DFT results

DFT-r2SCAN gives α-Bi2O2(SeO3) a cell volume V of 1036 Å³ and a number of formula units Z of 8. DFT-PBEsol predicts that trigonal Be4CdZn3Te8 (P3m1, no. 156) has a cell volume V of 409.6 Å³ and a number of formula units Z of 1. PBEsol+D3(BJ) gives beta-InSe a cell volume V of 222.6 Å³ and a number of atoms in the cell of 8. r2SCAN+rVV10 gives cubic KNdTi2O6 (Fm-3m, no. 225) a cell volume V (Z = 4) of 465.6 Å³. CHGNet 0.3.0 (machine-learned potential) gives rhombohedral Zr2V3N5 (R-3m, no. 166) a cell volume V (hexagonal axes, Z = 3) of 305.9 Å³. DFT-r2SCAN predicts that monoclinic Sc2AlGe (P21/m, no. 11) has a cell volume V (Z = 2) of 160.1 Å³. DFT-HSE06 gives V4ZnSnC2 (P-6m2) a cell volume V (8 atoms) of 99.56 Å³. DFT (LDA) gives cubic In4As3N (P-43m, no. 215) a cell volume V (8 atoms) of 192.0 Å³. DFT-r2SCAN predicts that monoclinic SrRhF7 (C2/m, no. 12) has a cell volume V of 277.0 Å³ and a number of formula units Z of 2. DFT-PBEsol gives rhombohedral GeSi4C5 (R3m, no. 160) a cell volume V (hexagonal axes) of 329.9 Å³ and a number of atoms in the cell of 30. DFT-r2SCAN predicts that orthorhombic Ca5La4Ge10 (Amm2, no. 38) has a cell volume V of 964.1 Å³, a number of atoms in the cell of 38 and a volume per atom of 25.37 Å³. DFT (LDA) predicts that tetragonal CoNiSi4 (P4/mmm, no. 123) has a cell volume V of 74.76 Å³ and a number of atoms in the cell of 6. DFT-PBEsol gives SrWN3 (P1) a cell volume V of 140.8 Å³ and a number of atoms in the cell of 10. r2SCAN+rVV10 predicts that trigonal K4Na14Ba9O18 (P-3m1, no. 164) has a cell volume V (45 atoms) of 792.4 Å³. DFT-r2SCAN gives MoB (P-6m2) a cell volume V (Z = 1) of 22.70 Å³. DFT-r2SCAN predicts that InGa3N4 (Pmm2) has a cell volume V (8 atoms) of 98.62 Å³ and a volume per atom of 12.33 Å³.